Calculated properties

crystal	space group	system	functional	remark	result
Zr$_2$VFe$_3$	R-3m	Ta atom occupying a Zr lattice site, 1 in 8	PBEsol+DMFT	-	largest screened d-shell local moment in the paramagnetic phase 0.782 μ_B; instantaneous d-shell moment (maximum over sites) 1.983 μ_B
Co$_5$Ge	P-3m1	at 10 GPa	PBEsol+DMFT	-	largest screened d-shell local moment in the paramagnetic phase 1.399 μ_B; instantaneous d-shell moment (maximum over sites) 1.788 μ_B; effective mass enhancement 2.740
V$_8$Cd	I4/mmm	-	PBEsol+DMFT	-	largest screened d-shell local moment in the paramagnetic phase 0.313 μ_B; instantaneous d-shell moment (maximum over sites) 1.951 μ_B; effective mass enhancement 1.339
TiAl3-type Pd$_3$In	I4/mmm	+2.4% shear strain between [100] and [001]	PBEsol+DMFT	-	largest screened d-shell local moment in the paramagnetic phase 0.017 μ_B; instantaneous d-shell moment (maximum over sites) 0.683 μ_B; effective mass enhancement 1.042
FePt$_3$	P4/mmm	-	PBEsol+DMFT	-	largest screened d-shell local moment in the paramagnetic phase 2.871 μ_B; instantaneous d-shell moment (maximum over sites) 3.019 μ_B
TaCo$_2$Al	Fm-3m	-2.25% uniaxial strain along [110]	PBEsol+DMFT	-	largest screened d-shell local moment in the paramagnetic phase 0.474 μ_B; instantaneous d-shell moment (maximum over sites) 1.451 μ_B; effective mass enhancement 1.837
ZrCr$_6$Ge$_6$	P6/mmm	-	PBEsol+DMFT	-	largest screened d-shell local moment in the paramagnetic phase 0.413 μ_B; instantaneous d-shell moment (maximum over sites) 1.982 μ_B; effective mass enhancement 1.405
Li$_3$CuAgO$_4$	Cm	-	PBEsol+DMFT	-	largest screened d-shell local moment in the paramagnetic phase 0.691 μ_B; instantaneous d-shell moment (maximum over sites) 0.864 μ_B
Cu$_2$CoSiSe$_4$	Pmn2$_1$	-	PBEsol+DMFT	not the ground state	largest screened d-shell local moment in the paramagnetic phase 2.784 μ_B; instantaneous d-shell moment (maximum over sites) 2.838 μ_B
CdCoC$_4$N$_4$Se$_4$	I-4	-	PBEsol+DMFT	-	largest screened d-shell local moment in the paramagnetic phase 2.693 μ_B; instantaneous d-shell moment (maximum over sites) 2.769 μ_B
NbCoSe$_2$	P-4m2	+2.4% biaxial strain in the (001) plane	PBEsol+DMFT	-	largest screened d-shell local moment in the paramagnetic phase 0.526 μ_B; instantaneous d-shell moment (maximum over sites) 1.718 μ_B; effective mass enhancement 1.655
FeCo$_3$Si$_4$	R3	neutral Fe vacancy, 32-atom cell	PBEsol+DMFT	-	largest screened d-shell local moment in the paramagnetic phase 0.300 μ_B; instantaneous d-shell moment (maximum over sites) 1.622 μ_B
ScFeAu4	P4/mmm	-	PBEsol+DMFT	-	largest screened d-shell local moment in the paramagnetic phase 2.758 μ_B; instantaneous d-shell moment (maximum over sites) 2.867 μ_B
LiFeO$_3$	Pnna	-	PBEsol+DMFT	not the ground state	largest screened d-shell local moment in the paramagnetic phase 2.801 μ_B; instantaneous d-shell moment (maximum over sites) 3.074 μ_B
CrRh$_2$In	I4/mmm	-	PBEsol+DMFT	-	largest screened d-shell local moment in the paramagnetic phase 3.214 μ_B; instantaneous d-shell moment (maximum over sites) 3.523 μ_B
Mo2RuAl3	P63/mmc	-	PBEsol+DMFT	-	largest screened d-shell local moment in the paramagnetic phase 0.098 μ_B; instantaneous d-shell moment (maximum over sites) 1.792 μ_B; effective mass enhancement 1.116
W3VN4	Fmm2	-	PBEsol+DMFT	-	largest screened d-shell local moment in the paramagnetic phase 0.236 μ_B; instantaneous d-shell moment (maximum over sites) 1.749 μ_B; effective mass enhancement 1.135
hcp nickel	P6$_3$/mmc	+2.25% shear strain between [0001] and [1-100]	PBEsol+DMFT	-	largest screened d-shell local moment in the paramagnetic phase 0.333 μ_B; instantaneous d-shell moment (maximum over sites) 1.041 μ_B; effective mass enhancement 2.316
YRhP	P-62m	-	PBEsol+DMFT	-	largest screened d-shell local moment in the paramagnetic phase 0.122 μ_B; instantaneous d-shell moment (maximum over sites) 1.214 μ_B; effective mass enhancement 1.106
CaCu$_2$O$_3$	Pmmn	-	PBEsol+DMFT	-	largest screened d-shell local moment in the paramagnetic phase 0.821 μ_B; instantaneous d-shell moment (maximum over sites) 0.930 μ_B
TiPt$_2$S$_3$Se$_3$	P3m1	on the lattice of HfPt2S3Se3	PBEsol+DMFT	-	largest screened d-shell local moment in the paramagnetic phase 0.000 μ_B; instantaneous d-shell moment (maximum over sites) 1.454 μ_B
CoFe$_7$B$_4$	Amm2	-	PBEsol+DMFT	-	largest screened d-shell local moment in the paramagnetic phase 1.153 μ_B; instantaneous d-shell moment (maximum over sites) 2.027 μ_B; effective mass enhancement 2.130
BaNi2As2	I4/mmm	on the lattice of BaRu2As2	PBEsol+DMFT	-	largest screened d-shell local moment in the paramagnetic phase 0.079 μ_B; instantaneous d-shell moment (maximum over sites) 1.013 μ_B; effective mass enhancement 1.274
NbRh$_2$Zn	I4/mmm	-	PBEsol+DMFT	-	largest screened d-shell local moment in the paramagnetic phase 0.076 μ_B; instantaneous d-shell moment (maximum over sites) 1.701 μ_B; effective mass enhancement 1.109